First-principles data

crystal  space group  method  result
AgRh3Hf8  P4/mmm  DFT (r2SCAN)  mean Bader basin volume V_Bader of Hf 17.2 Å3; mean Bader basin volume V_Bader of Rh 22.0 Å3; mean Bader basin volume V_Bader of Ag 23.2 Å3
BaHfF6 (barium hexafluorohafnate)  R-3m  DFT (r2SCAN)  mean Bader basin volume V_Bader of Ba 23.6 Å3; mean Bader basin volume V_Bader of Hf 9.7 Å3; mean Bader basin volume V_Bader of F 15.0 Å3
CrMnLaO6  P-31c  r2SCAN+U  mean Bader basin volume V_Bader of La 18.9 Å3; mean Bader basin volume V_Bader of Mn 6.5 Å3; mean Bader basin volume V_Bader of Cr 6.2 Å3; mean Bader basin volume V_Bader of O 13.0 Å3
SnIr2SrSb  P4/nmm  DFT (r2SCAN)  mean Bader basin volume V_Bader of Sr 18.1 Å3; mean Bader basin volume V_Bader of Ir 25.2 Å3; mean Bader basin volume V_Bader of Sn 19.6 Å3; mean Bader basin volume V_Bader of Sb 21.5 Å3